DFT results

[r²SCAN+rVV10] Ni2BiTe2 (R-3m, rhombohedral): number of 6s electrons per bismuth atom in filled states = 1.9, Bi 6s-band center vs. EF (occupied states) = -10.93 eV, number of 6p electrons per bismuth atom in filled states = 3.3, Bi 6p-band center vs. EF (occupied states) = -3.21 eV, number of 3d electrons per nickel atom in filled states = 8.9, Ni 3d-band center vs. EF (occupied states) = -1.93 eV